{"formula": "CaNiCu2", "sg": "R3m", "xc": "DFT (PBEsol)", "cell volume (hexagonal axes, Z = 3) [Å³]": 204.7, "volume per atom [Å³]": 17.06}
{"formula": "LaBiAl2O6", "sg": "I-42m", "xc": "SevenNet-0 (machine-learned potential)", "cell volume [Å³]": 221.0, "number of atoms in the cell": 20, "volume per atom [Å³]": 11.05}